First-principles data

When Ta2Ti3Pt3 [Cmmm, #65] is calculated with LAK (remark: doubtful: it includes the strain energy of another functional's geometry), the mixing enthalpy with respect to Cmmm Ta5Pt3 and Cmmm Ti5Pt3 is 20.05 meV/atom.